Zn₄SrGe₃ (P4/mmm, No. 123) | hybrid DFT (HSE06) | cell volume (8 atoms): 157.5 Å³
copper pyrovanadate (C2/c, No. 15) | r²SCAN+U | volume of the conventional unit cell: 528.9 Å³ | number of formula units Z: 4
Hg₂MgSe₃ (Cmc2₁, No. 36) | PET-OMAD-S (machine-learned potential) | volume of the conventional unit cell: 668.1 Å³ | number of atoms in the cell: 24
K2SrNb2O7 (I4/mmm) | r²SCAN+rVV10 | unit cell volume (Z = 2): 341.5 Å³ | volume per atom: 14.23 Å³
SnTi₃N (Pm3̄m, No. 221) | DFT (r2SCAN) | cell volume V: 74.40 Å³ | number of formula units Z: 1
KAgUS3 (Cmcm) | r²SCAN+rVV10 | volume of the unit cell: 589.7 Å³ | number of atoms in the cell: 24
zirconium disulfide (Fm3̄m, No. 225) | DFT (r2SCAN) | conventional cell volume (12 atoms): 244.9 Å³
Sb₂SSe₂ (Pnnm, No. 58) | DFT (PBEsol) | unit cell volume: 261.6 Å³ | number of atoms in the cell: 10
Fe3Rh4In (P4/mmm) | DFT (r2SCAN) | cell volume: 113.6 Å³ | number of atoms in the cell: 8 | volume per atom: 14.20 Å³
Na₄Br₃Cl (Pm3̄m, No. 221) | DFT (r2SCAN) (remark: doubtful: the differences between the cells may be largely numerical noise or rounding) | volume of the unit cell: 197.3 Å³ | number of atoms in the cell: 8
Zn₂CdSnO₄ (Pm, No. 6) | optB88-vdW | cell volume: 111.4 Å³ | number of atoms in the cell: 8
GaAlNAs (P3m1) | DFT (PBE) | unit-cell volume: 66.88 Å³ | number of atoms in the cell: 4
zinc blende aluminum arsenide | GFN1-xTB (tight binding) | unit cell volume (8 atoms): 173.7 Å³
Y2TeSe3 (P-4m2) | DFT (PBEsol) | unit-cell volume (6 atoms): 141.9 Å³
K₂Fr₄I₅Br (C2/m, No. 12) | DFT (r2SCAN) | unit cell volume: 1304 Å³ | number of formula units Z: 2 | volume per atom: 54.32 Å³
Cd₂Hg₁₃As₈Cl₁₂ (P2₁/c, No. 14) | r²SCAN+rVV10 | conventional cell volume: 1810 Å³ | number of formula units Z: 2